Compound, Symmetry, Functional, m_h* (DOS) [m_0], Valence band effective density of states N_v at room temperature [per cm³], E(VB) − E(VB−1) [eV]
monoclinic HgKBr2Cl, #11, r2SCAN+rVV10, 2.4, 9.4e+19, 0.09
monoclinic C5H5AgO4, #15, r2SCAN+rVV10, 8.4, 6.1e+20, 0.00